Crystal & Symmetry & Theory & Volume [Å³/atom] \\
\hline
ordered SrHf$_{0.5}$Ti$_{0.5}$O$_{3}$ & P4/mbm & r²SCAN & 12.8 \\